crystal & symmetry & case & method & θ$_{D}$ from elastic constants [K] \\
\hline
Pb$_{2}$AgMgLa$_{4}$ & P4/mmm, no. 123 & superlattice with 1/1 periodicity & DFT-PBEsol & 159.4 \\
PtMn$_{3}$N & P-4m2, no. 115 & - & DFT-PBEsol & 456.6 \\
Pb$_{3}$ZrHf$_{2}$ & Cmmm, no. 65 & - & DFT-PBEsol & 189.5 \\
ZnCaSrTeO$_{6}$ & Cm, no. 8 & - & DFT-HSE06 & 433.3 \\
HfScZn2 & Fm-3m & - & DFT-PBEsol & 309.4 \\
HfBa$_{2}$OS$_{3}$ & Immm, no. 71 & - & AM05 & 292.7 \\
Ag$_{2}$LaZn & R-3m, no. 166 & - & DFT-HSE06 & 205.5 \\
Al$_{2}$Ga$_{2}$PSb$_{3}$ & C2, no. 5 & at the lattice parameters of Ga$_{2}$Al$_{2}$AsSb$_{3}$ & DFT-r2SCAN & 313.3 \\
Cs$_{2}$RbOCl & P4/mbm, no. 127 & - & DFT-PBEsol & 131.2 \\
V$_{2}$WHfSi$_{4}$ & Pmm2, no. 25 & - & DFT-PBEsol & 346.5 \\
IrCdRbI$_{4}$Cl$_{2}$ & C2, no. 5 & - & DFT-PBEsol & 88.40 \\